Simulation summary

At the LDA level, monoclinic Zr4Ga2BC (space group P2/m) (remark: doubtful: it includes the strain energy of another functional's geometry) shows a ΔH_mix relative to Zr2GaC (R-3m) and Zr2GaB (R-3m) of 4.606 meV atom⁻¹.